Computed values

hexagonal ZrS2 (zirconium(IV) sulfide) (#186)
functional: r2SCAN+D3(BJ)
unit cell volume (Z = 2): 138.1 Å³

rock-salt LuS (Fm-3m)
functional: GGA-PBE
cell volume V: 156.2 Å³
number of formula units Z: 4